Computed values

CaLa2Fe3O9 [Pnma]; r2SCAN+U; effective hole mass parallel to a 0.70 m_0; m*h,∥c 0.82 m_0; hole eff. mass (b direction) 28 m_0
Na4BeCl6 [Cc]; r2SCAN+rVV10; hole eff. mass (b direction) 13 m_0; mh* at 2° from [10−1] 35 m_0
CeAgOTe [P4/nmm]; DFT-r2SCAN; m*h,∥c 37 m_0
orthorhombic NiRb2As2 [Cmcm, #63]; r2SCAN+rVV10; m*h,∥c 0.71 m_0
CuAlGeS4 [I-4]; DFT-r2SCAN; hole effective mass in the ab plane 1.7 m_0; m*h,∥c 2.9 m_0
trigonal MnBiKBr6 [P-31c, #163]; r2SCAN+U+rVV10; hole effective mass in the ab plane 19 m_0; m*h,∥c 29 m_0
LaBi2O4I [P4/mmm]; DFT-r2SCAN; hole effective mass in the ab plane 0.59 m_0
C6H8ClNO [P21/c]; r2SCAN+rVV10; hole effective mass at 2° from the normal to the ab plane 19 m_0; hole eff. mass (b direction) 30 m_0; effective hole mass along a direction 2° from the a axis 31 m_0
orthorhombic NiRaF4 [Cmc2_1, #36]; r2SCAN+U; m*h,∥c 8.0 m_0
La4TiO4Se4 [C2/m]; DFT-r2SCAN; hole effective mass mh* at 8° from the (100) normal 0.61 m_0; hole eff. mass (b direction) 5.5 m_0; valence-band hole effective mass at an angle of 8° to c 5.7 m_0
monoclinic V3K2Br8 [C2/m, #12]; r2SCAN+U+rVV10; hole eff. mass (b direction) 4.6 m_0
monoclinic VMgSiO5 [Cc, #9]; r2SCAN+U; hole effective mass mh* at 4° from the (100) normal 2.4 m_0; hole eff. mass (b direction) 4.9 m_0; valence-band hole effective mass at an angle of 4° to c 28 m_0